Calculated properties

crystal & symmetry & method & density of states at the Fermi energy including spin-orbit interaction [per eV per atom] \\
\hline
monoclinic Yb$_5$Re$_2$O$_{12}$ & C2/m & r²SCAN & 0.50 \\